Simulation summary

At the spin-polarised G0W0@r2SCAN (with PBEsol+U's spin-orbit coupling added) level, tetragonal MnGe2O6 [P42/mnm, No. 136] (start: r²SCAN) shows a QP gap Eg (G0W0/r2SCAN, with spin-orbit interaction) of 3.29 eV, an exchange splitting of the conduction band edge from G0W0 on top of r2SCAN including spin-orbit coupling of 0.00 eV and a r2SCAN+G0W0+SOC separation between the conduction band edge and the lowest unoccupied d state of 0.00 eV.
At the spin-polarised G0W0@r2SCAN (with r2SCAN+U's spin-orbit coupling added) level, perovskite YCrO3 (start: r²SCAN) shows a QP gap Eg (G0W0/r2SCAN, with spin-orbit interaction) of 3.85 eV, an exchange splitting of the conduction band edge from G0W0 on top of r2SCAN including spin-orbit coupling of 0.00 eV and a r2SCAN+G0W0+SOC separation between the conduction band edge and the lowest unoccupied d state of 0.00 eV.